Within r2SCAN, Sc₇C₅ (space group C2/m, No. 12) is found to have an elastic constant (C11) of 258 GPa, an elastic constant (C12) of 56.7 GPa, an elastic constant (C13) of 88.3 GPa, an elastic constant (C22) of 291 GPa, an elastic constant (C23) of 55.0 GPa and an elastic constant (C33) of 219 GPa. Sr3LaAs3 (space group P213) was studied in r²SCAN+rVV10, where its elastic constant (C11) equals 96.9 GPa, its elastic constant (C12) equals 19.7 GPa and its elastic constant (C44) equals 23.0 GPa.